DFT results

crystal; symmetry; method; result
tetragonal AcNi₂Sn₂; P4/nmm; r2SCAN meta-GGA; cell volume V (Z = 2) 213.2 Å³
rhombohedral Ga₃AlAs₂Sb₂; R3m; MACE-MPA-0 (machine-learned potential); cell volume V (hexagonal axes, 24 atoms) 642.7 Å³
monoclinic Ba₆Pt₂PI₃; C2/m; r2SCAN+rVV10; "cell volume V 928.3 Å³; number of atoms in the cell 24"
orthorhombic BC₂P; Pna2₁; r2SCAN meta-GGA; "cell volume V 129.1 Å³; number of atoms in the cell 16; volume per atom 8.070 Å³"
trigonal Sc₂NH₂; P3̄m1; r2SCAN meta-GGA; cell volume V (Z = 1) 49.10 Å³
cubic CaZn; Pm3̄m; DFT (PBEsol); cell volume V (Z = 1) 47.14 Å³
monoclinic ZrTaNb; Cm; DFT (PBEsol); "cell volume V 113.2 Å³; number of atoms in the cell 6"
monoclinic Zr₄Sb₂O₁₁; C2/c; r2SCAN meta-GGA; "cell volume V (Z = 4) 1027 Å³; volume per atom 15.10 Å³"
monoclinic NbCu; P2/m; PET-OMat-S (machine-learned potential); cell volume V (Z = 3) 90.73 Å³
orthorhombic InGa₂Al; Pmmm; r2SCAN meta-GGA; cell volume V (4 atoms) 78.94 Å³
rhombohedral Mg₃ZnO₄; R3̄m; DFT-LDA; "cell volume V (hexagonal axes, 24 atoms) 223.2 Å³; volume per atom 9.301 Å³"
ZnOsO4; Cmmm; r2SCAN meta-GGA; cell volume V (Z = 2) 129.1 Å³